Simulation summary

| Formula | Space group | Method | Resistivity of a square wire of width 8 nm at room temperature [μΩ cm] |
|---|---|---|---|
| MoAlSi | Fdd2, orthorhombic | PBEsol | 44.1 |
| BaPd2P2 | P4/mmm, tetragonal | PBEsol | 31.2 |